Simulation summary

When La3Ru2Sn7 (Cmmm) is calculated with r2SCAN, the lightness (L*) is 76, the redness (a*) is -1, the CIE b* is 2 and the chroma in the CIE L*a*b* colour space is 3.
We ran r2SCAN on PdPt (No. 141) and found that its lightness (L*) is 88, its redness (a*) is 1, its CIE b* is 5 and its chroma in the CIE L*a*b* colour space is 5.
When BaSr2CaPt (No. 123) is calculated with r2SCAN, the lightness (L*) is 76, the redness (a*) is -8, the CIE b* is 8 and the chroma in the CIE L*a*b* colour space is 11.
We ran r2SCAN on Fe8Ni (No. 139) and found that its lightness (L*) is 79, its redness (a*) is 1, its CIE b* is 3 and its chroma in the CIE L*a*b* colour space is 3.
When CaPd2Au10 (No. 69) is calculated with r2SCAN, the lightness (L*) is 80, the redness (a*) is 2, the CIE b* is 6 and the chroma in the CIE L*a*b* colour space is 6.
When Y2ScNiCu2Al3 (No. 38) is calculated with r2SCAN, the lightness (L*) is 78, the redness (a*) is 0.00, the CIE b* is 2 and the chroma in the CIE L*a*b* colour space is 2.
We ran r2SCAN on Y3Sc (No. 44) and found that its lightness (L*) is 79, its redness (a*) is 1, its CIE b* is -2 and its chroma in the CIE L*a*b* colour space is 2.
When YRh2Si (No. 63) is calculated with r2SCAN, the lightness (L*) is 80, the redness (a*) is 3, the CIE b* is 2 and the chroma in the CIE L*a*b* colour space is 3.